DFT results

We ran PBE0 on Au2BiScSe4 (Amm2) (remark: doubtful) and found that its onset of strong absorption (10 per μm) is 2.145 eV, its reflectance at 589 nm is 35.65 %, its refractive index at 589 nm is 3.910, its extinction coefficient at 589 nm is 0.444, its refractive index at 193 nm is 1.728 and its extinction coefficient at 193 nm is 1.759.
We ran r2SCAN+D3(BJ) on Ca2Al2S5 (P-3m1) and found that its bulk modulus is 48 GPa.